Crystal & Symmetry & Method & Result & lab value \\
\hline
FeGa2SnO6 & No. 1 & r²SCAN+U & mean Bader basin volume (Fe) 9.6 Å³; mean Bader basin volume (Ga) 7.3 Å³; mean Bader basin volume (Sn) 10.1 Å³; mean Bader basin volume (O) 12.0 Å³ & - \\
La3MnInS7 & P63 & r²SCAN and HSE06 & electronic permittivity 6.23; ionic permittivity 12.0; refractive index 2.50; birefringence 0.032; reflectance below the gap 0.183; electronic polarisability 43.6 Å³ per formula unit & - \\
zinc-blende magnesium sulfide & - & r2SCAN & powder d 1.18 pm/V; largest d with pump and harmonic polarised alike 1.61 pm/V; refractive index 1.939; Miller ratio 0.056 pm/V & MgS (Fm-3m): refractive index 2.268 (at 589 nm, 298 K) \\
LaPtO3 & No. 57 & r2SCAN & electrons per atom (filled shells, O 2p) 4.8; band centre from the valence band top (filled shells, O 2p) -3.19 eV & - \\
CsMnZrS3 & Cmcm & HSE06 & calculated gap of one spin 2.02 eV & - \\
Ti2FePt & No. 123 & r2SCAN & net magnetic moment 0.0 μB per atom & - \\
BiCuF5 & No. 15 & r2SCAN & mean electron effective mass 4.60 electron masses & - \\
Pd5SnAs & No. 123 & r2SCAN & field gradient Vzz (Sn) 0.46 ×10²¹ V/m²; field gradient's asymmetry (Sn) 0.00; field gradient Vzz (As) 1.76 ×10²¹ V/m²; field gradient's asymmetry (As) 0.00; quadrupole coupling size (As) 13.2 MHz; highest NQR line (As) 6.62 MHz & - \\